Calculated properties

With r2SCAN+U, we obtain for Fe5Nb(PO4)6 (P1, triclinic) an elastic constant (C11) of 202 GPa, an elastic constant (C12) of 99.5 GPa, an elastic constant (C13) of 104 GPa, an elastic constant (C22) of 206 GPa, an elastic constant (C23) of 106 GPa and an elastic constant (C33) of 215 GPa.

Calculations on the (201) Hf4CN3 surface (Cmmm, orthorhombic) with r2SCAN yield a work function of 2.3 eV.